Computed values

With SCAN+rVV10, we obtain for ZrTiN2 (C2/m) a volume of 10.8 A^3/atom. With r2SCAN, we obtain for K₂PbHfSe₄ (P2/m) a polycrystalline shear wave velocity of 2.079 km s⁻¹ and a θD^el of 223.8 K. With PET-MAD-S 1.6 (machine-learned potential), we obtain for SrMgO₄ (C2) a volume of 12.2 A^3/atom. Calculations on C₄O₂Se₄ (P2₁/c) (+0.75% biaxial strain in the (010) plane) with DD-RSH-CAM yield a computed band-gap energy of 4.68 eV. Calculations on ZrTe2 (R-3m) (-1% biaxial strain in the (0001) plane) with LDA yield a density of states N(E) averaged over approximately EF ± 0.2 eV of 0.320 states/eV per atom, a Fermi velocity averaged over the Fermi surface of 4.868 10⁵ m/s, a strain energy of 1.367 meV per atom and a mean in-plane normal stress in the tension-positive convention of -0.864 GPa. With r2SCAN with HSE06 band edges, we obtain for substitutional S on the O site in BiTeO₄ (C2) (site 4c at 0.1 0.3 0.36, in the growth that favours it most) (remark: further charges may be stable) a formation energy (EF = Eg/2) of 4.66 eV. With r2SCAN, we obtain for YRu2Ge3 (Cmcm) an electric field gradient Vzz at Y of -3.60 ×10²¹ V/m² and an yttrium electric field gradient (EFG) asymmetry parameter of 0.73. With PBEsol, we obtain for ordered Al₀.₅In₀.₅S (R-3m) a volume of 19.8 A^3/atom. With r2SCAN, we obtain for ScCoGe₂ (Pbam) a ρλ along the worst axis of 66.2 ×10⁻¹⁶ Ω m² and a transport spin polarisation of 6 %. Calculations on Ho(TeO₃)Cl (Pnma) with r2SCAN yield a hole polaron coupling constant (Froehlich alpha) of 9.07 and an average LO phonon energy of 39 meV. Calculations on the (100) surface of Gd2GeO5 (P21/c) (ending in 2 O over Gd, from the bulk band edges) with r2SCAN yield a surface ionisation energy of 6.23 eV. Calculations on K₅Tl₃O (Immm) with r2SCAN+rVV10 yield a bulk elastic modulus of 14 GPa. Calculations on LaMg₃Ag₄ (R-3m) with r2SCAN yield an electric field gradient Vzz at La of -2.65 ×10²¹ V/m², a lanthanum electric field gradient (EFG) asymmetry parameter of 0.00, an absolute value of eQV_zz/h at the lanthanum nucleus of 13.2 MHz and a maximum lanthanum nuclear quadrupole resonance (NQR) frequency of 2.83 MHz. Calculations on Y2Cu2O5 (Pnma) (at 600 K) with r2SCAN yield a frequency ω at which the normalized cumulative κL reaches 50% of 48 cm⁻¹ and a frequency ω at which the normalized cumulative κL reaches 90% of 140 cm⁻¹. With r2SCAN, we obtain for TbMn₂Si₂ (I4/mmm) a bulk elastic modulus of 84 GPa. With the study of a defect (r2SCAN, along one configuration coordinate), we obtain for substitutional In on the Sn site in Bi₁₂SnO₂₀ (I23) a full width at half-maximum (FWHM) of the defect-related PL band at 300 K of 0.54 eV and a HR factor of the defect of 15.5. With r2SCAN, we obtain for Sr₂Pb₂HoCu₃O₈ (P4/mmm) (remark: 4f levels left out; 4f moments left out) a linear pressure coefficient of Eg of -1.6 meV/GPa, a computed V(dE_g/dV) of 0.18 eV, a volume scaling exponent of the magnetic moment of 0.28 and a bulk modulus −V(∂P/∂V) of 114 GPa. Calculations on KSi (I41/acd) with r2SCAN yield a root-mean-square displacement of K along one axis at 298 K of 0.167 angstrom and a root-mean-square displacement of Si along one axis at 298 K of 0.143 angstrom. Calculations on melt-quenched amorphous Al₂O₃–Li₂O–SrO (51.3 mol% Al₂O₃, 16.8 mol% Li₂O, 31.9 mol% SrO) with r2SCAN+rVV10 (remark: a learned potential made the glass) yield a Born effective charge averaged over Al atoms of 2.54 e, a Born effective charge averaged over Li atoms of 1.02 e, a Born effective charge averaged over O atoms of -1.83 e and a Born effective charge averaged over Sr atoms of 2.41 e. Calculations on electrons in wurtzite InAs (P63mc) with r2SCAN + spin-orbit coupling (remark: The undoped crystal's own electrons and holes change the coefficient by 10 μV/K or more up to 10¹⁸ per cm³ at 600 K and up to 10¹⁸ at 900 K, and the second set's often at heavier doping and lower temperature too. Those values hang on the gap, and on giving electrons and holes the same relaxation time. r2SCAN usually makes a gap too narrow. HSE06 gives these bands a gap of 0.36 eV) yield a 900 K Seebeck coefficient when doped to 1e+18 carriers per cubic centimeter of -110 uV/K and a 900 K Seebeck coefficient when doped to 1e+19 carriers per cubic centimeter of -93 uV/K. With r2SCAN, we obtain for Au₈Ge (I4/mmm) a D(EF) with spin-orbit interaction of 0.36 per eV per atom. With PBEsol, we obtain for ScTa3 (Fm-3m) a volume of 18.3 A^3/atom. With r2SCAN, we obtain for Zn3GaAl12 (P4/mmm) a free-carrier plasma energy without interband screening of 11.03 eV, a lowest bare plasma energy over all polarisations of 10.85 eV, an energy of the lowest-lying plasmon of 15.53 eV, a plasmonic FOM (−Re ε/Im ε) at 633 nm of 1.2, an absorptance averaged over the solar spectrum in the opaque limit of 10 % and a luminous transmittance of a 10 nm thick film of 7 %. With r2SCAN, we obtain for Rb2CrAgH6 (P-3m1) a formation energy from the elements of -0.15 eV per atom. Calculations on Rb₃TlIn₂O₆ (C2/m) with r2SCAN yield a DOS effective mass md* of the conduction band of 0.33 m_e, an electron effective density of states (Nc) at 300 K of 4.7e+18 cm^-3, a CB1–CB2 separation of 3.13 eV, a hole effective mass of 4.0 m_e, a m*_DOS,h of 10 m_e and a VB effective density of states at 300 K of 8.2e+20 cm^-3. Calculations on LiWBr₆ (C2/m) with r2SCAN+U+rVV10 yield an average net Bader charge per Li atom of 0.91 e, an average net Bader charge per W atom of 2.01 e and an average net Bader charge per Br atom of -0.49 e. With PBEsol, we obtain for Ta3In (P4/mmm) (+0.8% uniaxial strain along [001]) a 300 K lattice-scattering resistivity in the basal plane of 21.90 μΩ-cm, an e-ph resistivity at 300 K (I ∥ c) of 47.40 μΩ-cm, an electron-phonon coupling constant λ of 0.317 and a 300 K electron mean free path of 6.650 nm. Calculations on Sr₃SiO₅ (I4/mcm) with r2SCAN yield a formation energy from the elements of -3.21 eV per atom. Calculations on ordered Ta₀.₅Nb₀.₅Se₂ (P-6m2) with r2SCAN+rVV10 yield a g(EF) of 0.32 per eV per atom. Calculations on Ba2CdGe2O7 (P-421m) with r2SCAN yield a formation energy from the elements of -2.33 eV per atom. Calculations on NiAsTe (Pmn2₁) with r2SCAN yield a D(EF) with spin-orbit interaction of 0.56 per eV per atom. Calculations on Li₂SrPuO₆ (R-3) with r2SCAN yield a volume of 13.7 A^3/atom.